{"formula": "monoclinic La5NiFe4O15", "sg": "C2/m", "xc": "DFT-HSE06", "computed Eg [eV]": 0.1}